Compound	Symmetry	Case	Functional	Mobility of electrons at 600 K by AMSET along the second-best axis [cm²/(V s)]	Share of polar phonons in the pure crystal's scattering of electrons at 600 K [%]	Rate at which polar phonons scatter electrons in the pure crystal at 600 K [per ps]	Mobility with 10¹⁹ electrons per cm³ at 600 K by AMSET [cm²/(V s)]	Conductivity with 10¹⁹ electrons per cm³ at 600 K by AMSET [S/cm]	Peak power factor with electrons at 600 K by AMSET along the best axis [μW/(cm K²)]
In4Se5	C2	temperature: 600, carriers: electrons, doping: 19	r2SCAN	13	88	269.4	10	15	12.6